DFT results

crystal & symmetry & theory & remark & result \\
\hline
HfRh$_2$ & Cmmm, orthorhombic & DFT (r2SCAN) & - & cell volume V 188.5 Å³; number of atoms in the cell 12; volume per atom 15.71 Å³ \\
Ta$_2$Nb$_3$As$_5$ & C2/m, monoclinic & DFT (r2SCAN) & - & unit cell volume 376.4 Å³; number of formula units Z 2; volume per atom 18.82 Å³ \\
Cs$_2$CaPuCl$_6$ & Fm-3m, cubic & r2SCAN+U & - & volume of the conventional unit cell 1356 Å³; number of atoms in the cell 40; volume per atom 33.90 Å³ \\
CoGa$_2$ & I4/mmm, tetragonal & DFT (PBEsol) & - & cell volume 174.5 Å³; number of formula units Z 4 \\
TiVPd$_8$ & P4/m, tetragonal & HSEsol & - & cell volume V (10 atoms) 144.3 Å³ \\
corundum-type In$_2$O$_3$ & - & DFT (PBEsol) & - & volume of the conventional unit cell (hexagonal axes) 383.7 Å³; number of atoms in the cell 30; volume per atom 12.79 Å³ \\
LiSrLaZr3O9 & P3m1 & DFT (PBE) & - & cell volume V 217.7 Å³; number of formula units Z 1 \\
GeNbOI$_2$Cl$_2$F & P1, triclinic & r2SCAN+D4 & - & unit cell volume 217.0 Å³; number of atoms in the cell 8; volume per atom 27.12 Å³ \\
Al$_2$GeO$_5$ & P-1, triclinic & DFT (r2SCAN) & - & cell volume 144.0 Å³; number of atoms in the cell 16 \\
Gd$_3$TaO$_7$ & P-1, triclinic & DFT (r2SCAN) & - & volume of the unit cell 302.5 Å³; number of atoms in the cell 22 \\
Ta$_2$NbRu$_3$ & P4/mmm, tetragonal & PET-OMat-S (machine-learned potential) & - & conventional cell volume (6 atoms) 97.02 Å³ \\
SrMo$_2$O$_7$ & P-1, triclinic & DFT (r2SCAN) & - & volume of the conventional unit cell 1130 Å³; number of atoms in the cell 80 \\
Zr2Ru6C & Fm-3m & mBEEF & - & volume of the unit cell 502.3 Å³; number of formula units Z 4 \\
MgSc$_2$HfO$_6$ & R3, rhombohedral & hybrid DFT (HSE06) & - & volume of the conventional unit cell (hexagonal axes) 347.0 Å³; number of atoms in the cell 30 \\
KLiS & P-6m2, hexagonal & optPBE-vdW & - & cell volume (Z = 1) 69.79 Å³ \\
MgHgS$_2$ & P-4m2, tetragonal & DFT (r2SCAN) & - & unit cell volume 97.00 Å³; number of formula units Z 1 \\
NiAgCu$_2$In$_2$ & P-6m2, hexagonal & PET-OMat-S (machine-learned potential) & - & unit cell volume 97.49 Å³; number of formula units Z 1; volume per atom 16.25 Å³ \\
VMnCoNi & Pmmm, orthorhombic & DFT (PBEsol) & doubtful & conventional cell volume (Z = 1) 43.35 Å³ \\
TaVMnOs & I4/mmm, tetragonal & MACE-MPA-0 (machine-learned potential) & - & volume of the unit cell 226.1 Å³; number of formula units Z 4; volume per atom 14.13 Å³ \\
AlNbO$_4$ & C2/c, monoclinic & PET-OMAD-S (machine-learned potential) & - & unit cell volume 226.2 Å³; number of atoms in the cell 24 \\
CoS$_2$ & Pa-3, cubic & r2SCAN+rVV10 & - & conventional cell volume 166.8 Å³; number of atoms in the cell 12; volume per atom 13.90 Å³ \\
monoclinic iron(II) molybdate & P2/c, no. 13 & r2SCAN+U & - & cell volume V 133.3 Å³; number of formula units Z 2 \\
beta-Zr$_2$N$_2$S & - & r2SCANh & - & conventional cell volume (10 atoms) 145.1 Å³ \\
RuPt & Pmma, orthorhombic & DFT (r2SCAN) & - & volume of the conventional unit cell 57.83 Å³; number of formula units Z 2 \\
V3B4As & P-6m2 & DFT (r2SCAN) & - & volume of the unit cell (8 atoms) 74.96 Å³ \\
Li$_2$In$_2$SiSe$_6$ & Cc, monoclinic & vdW-DF2 & - & volume of the conventional unit cell (Z = 4) 1238 Å³ \\
Rb$_3$ScAl$_2$Sb$_3$H$_3$ & R3, rhombohedral & DFT (PBEsol) & - & unit cell volume (hexagonal axes) 990.7 Å³; number of atoms in the cell 36 \\
K$_2$RbAuBr$_2$ & Imm2, orthorhombic & DFT (PBEsol) & - & cell volume 446.0 Å³; number of formula units Z 2 \\
Ta2NbSi3C6 & P3m1 & HSE12s & - & unit cell volume 145.5 Å³; number of atoms in the cell 12 \\
In$_5$As$_3$Sb$_2$ & Imm2, orthorhombic & DFT (r2SCAN) & - & unit cell volume 621.1 Å³; number of formula units Z 2 \\
Rb$_6$TeSe$_5$ & P31m, trigonal & DFT (PBEsol) & - & conventional cell volume (12 atoms) 463.9 Å³ \\
Li$_4$CoH$_5$ & I4/m, tetragonal & DFT (r2SCAN) & - & cell volume 148.2 Å³; number of formula units Z 2 \\